DFT results

CrThS₃ (Pnma) by r2SCAN meta-GGA -> vibrational entropy (50 K) 17.5 J/(mol K), vibrational entropy (100 K) 51.5 J/(mol K), vibrational entropy (200 K) 112.5 J/(mol K), vibrational entropy (298 K) 156.0 J/(mol K), vibrational entropy (600 K) 239.0 J/(mol K), vibrational entropy (1000 K) 302.0 J/(mol K)
Ti₂Cr₂C₃ (001) surface (C2/m), 4.8 Å film by PBEsol+DMFT -> electronic heat capacity coefficient γ 16.282 mJ/(mol K²)
Rb₂CaMnF₆ (Fm-3m) by r²SCAN+U -> isochoric heat capacity (50 K) 79 J/(mol K), isochoric heat capacity (100 K) 148 J/(mol K), isochoric heat capacity (200 K) 206 J/(mol K), isochoric heat capacity (298 K) 227 J/(mol K), isochoric heat capacity (600 K) 243 J/(mol K), isochoric heat capacity (1000 K) 247 J/(mol K)
Hf2NiAs (P21/m) by r2SCAN meta-GGA -> energy above hull 0.0 meV/atom, cohesive energy 5.92 eV/atom, states at Fermi level 0.54 per eV per atom, unenhanced Sommerfeld coefficient 5.08 mJ/(mol K²), density 11.95 g/cm³, formation energy with spin-orbit coupling -0.861 eV/atom
Ca2NiPtIn4 (Amm2) by PBEsol+DMFT -> electronic heat capacity coefficient γ 9.504 mJ/(mol K²)
Zr₂VSi₂ (P4/mbm) by PBEsol+DMFT -> electronic heat capacity coefficient γ 8.330 mJ/(mol K²)
Zr4Cu3Ga (Pmm2) by r2SCAN meta-GGA -> energy above hull 55 meV/atom, cohesive energy 4.92 eV/atom, states at Fermi level 0.89 per eV per atom, unenhanced Sommerfeld coefficient 16.80 mJ/(mol K²), density 7.25 g/cm³
Nd₂AlGe₆ (C2/m) by r2SCAN meta-GGA -> energy above hull 21 meV/atom, states at Fermi level 0.24 per eV per atom, unenhanced Sommerfeld coefficient 5.13 mJ/(mol K²), density 6.54 g/cm³
Ba₇Ga₁₀ (R-3m) by r2SCAN meta-GGA -> energy above hull 36 meV/atom, cohesive energy 3.01 eV/atom, states at Fermi level 0.35 per eV per atom, unenhanced Sommerfeld coefficient 13.9 mJ/(mol K²), density 5.58 g/cm³
V₂P (Pnma) by PBEsol+DMFT -> electronic heat capacity coefficient γ 6.342 mJ/(mol K²)
BiAlO3 (Pcca) by r2SCAN meta-GGA -> isochoric heat capacity (50 K) 19.0 J/(mol K), isochoric heat capacity (100 K) 41.0 J/(mol K), isochoric heat capacity (200 K) 74.0 J/(mol K), isochoric heat capacity (298 K) 93.0 J/(mol K), isochoric heat capacity (600 K) 114.5 J/(mol K), isochoric heat capacity (1000 K) 120.5 J/(mol K)
In₂NbVO₈ (P2) by PET-OMAD-S (machine-learned potential) -> mean linear thermal expansion coefficient at 300 K 5.946 10⁻⁶/K, mean Grüneisen parameter at 300 K 1.070, heat capacity at constant pressure at 300 K 229.4 J/(mol K), entropy at 298.15 K 228.1 J/(mol K)
YbIrSb (Pnma) by r2SCAN meta-GGA -> energy above hull 0.0 meV/atom, cohesive energy 4.77 eV/atom, states at Fermi level 1.48 per eV per atom, unenhanced Sommerfeld coefficient 10.47 mJ/(mol K²), density 12.81 g/cm³, formation energy with spin-orbit coupling -0.879 eV/atom
Ca₂NF (R-3m) by PET-OMAD-S (machine-learned potential) -> entropy at 298.15 K 94.16 J/(mol K)
V₃GeS₈ (Immm) by PBEsol+DMFT -> electronic heat capacity coefficient γ 73.99 mJ/(mol K²)
Y₂Cu₂Te (P-6m2) by r2SCAN meta-GGA -> energy above hull 0.0 meV/atom, cohesive energy 4.44 eV/atom, states at Fermi level 0.62 per eV per atom, unenhanced Sommerfeld coefficient 7.30 mJ/(mol K²), density 6.20 g/cm³, formation energy with spin-orbit coupling -0.780 eV/atom